Simulation summary

formula & space group & case & functional & remark & result \\
\hline
Zr6B2CS3 & C2/m & - & r2SCAN meta-GGA & - & volume 16.2 Å^3/atom \\
potassium lead bismuth oxide K2PbBi2O6 & C2/m & - & r2SCAN meta-GGA & - & conduction-band effective mass 0.62 m_e \\
C49 titanium disilicide & Cmcm & - & PET-OMAD-S (machine-learned potential) & - & lowest Γ-point phonon frequency excluding acoustic modes (imaginary reported as negative) 195.0 1/cm \\
Ba6P2N & P2_1/c & - & r²SCAN+rVV10 & - & stiffness matrix element C46 0.9 GPa \\
CuAl2PSe2 & I-4m2 & - & PET-MAD-S 1.6+D3(BJ) (machine-learned potential) & - & ΔH_f -0.73 eV atom⁻¹ \\
SmOCl & P4/nmm & at 300 K & r2SCAN meta-GGA & - & a-axis lattice thermal conductivity of a single 100 nm grain 6.3 W/mK; b-axis lattice thermal conductivity of a single 100 nm grain 6.3 W/mK; lattice thermal conductivity along the c axis within a single 100 nm grain 1.4 W/mK \\
Hf2CoPdCu2Al2 & P-4m2 & - & r2SCAN meta-GGA & - & magnetization M 0.00 μB/atom \\
Na2HfS3 & C2/m & (10-1) surface & r²SCAN+rVV10 & - & surface electron affinity E_ea calculated with a semilocal XC functional 3.19 eV; semilocal ionisation potential IP = E_vac − E_V 5.57 eV \\
BaDy2PdO5 & P4/mbm & N on O's site, site 8k at 0.36 0.86 0.26, in the growth that favours it most & r²SCAN with HSE06 band edges & - & ΔE_f(q = 0) with the Fermi energy at the VBM 3.90 eV; ΔE_f(q = -1) with the Fermi energy at the VBM 5.69 eV \\
Ca3Ni2Si4 & C2/m & - & r2SCAN meta-GGA & - & 3d-projected electron count per Ni site in the occupied bands 9.0; occupied Ni 3d band center relative to the Fermi level -1.98 eV; 3p-projected electron count per Si site in the occupied bands 3.4; occupied Si 3p band center relative to the Fermi level -2.80 eV \\
ThCr2Si2-type ScCo2Si2(001) & - & no spin & GGA-PBEsol & - & specific surface energy 1.95 J/m² \\
ZrPd4Zn5 & P4/mmm & - & r2SCAN meta-GGA & - & DOS within ~0.4 eV of E_F 0.406 states/eV per atom \\
Mo2PtNi & I4/mmm & - & r2SCAN meta-GGA & - & mass per unit volume 13.13 g/cc; avg. NN distance r_NN 2.633 Å; unit cell dimension a 3.724 Å; unit-cell parameter c 8.132 Å; Pt-site bond length averaged over the 12 nearest neighbours 2.716 Å \\
YCo5Ge3 & Cmcm & - & r²SCAN + SOC & - & net spin magnetization 0.56 T \\
rhenium ditelluride & P-1 & - & r²SCAN + SOC & The undoped crystal's own electrons and holes change the coefficient by 10 μV/K or more up to 10¹⁹ per cm³ at 600 K and up to 10²⁰ at 900 K, and the second set's often at heavier doping and lower temperature too. Those values hang on the gap, and on giving electrons and holes the same relaxation time. r2SCAN usually makes a gap too narrow. HSE06 gives these bands a gap of 0.81 eV & intrinsic electrical conductivity in the most conductive direction divided by the relaxation time at 300 K 0.00033 ×10¹⁸ per Ω m s; intrinsic electrical conductivity in the most conductive direction divided by the relaxation time at 600 K 0.11 ×10¹⁸ per Ω m s; intrinsic electrical conductivity in the most conductive direction divided by the relaxation time at 900 K 0.87 ×10¹⁸ per Ω m s; intrinsic conductivity per relaxation time σ/τ at 300 K along the second most conductive axis 0.00024 ×10¹⁸ per Ω m s; intrinsic conductivity per relaxation time σ/τ at 600 K along the second most conductive axis 0.072 ×10¹⁸ per Ω m s; intrinsic conductivity per relaxation time σ/τ at 900 K along the second most conductive axis 0.58 ×10¹⁸ per Ω m s \\
K2NaH2IO6·4H2O & P-1 & - & r²SCAN+rVV10 & - & conduction-band effective mass 0.86 m_e \\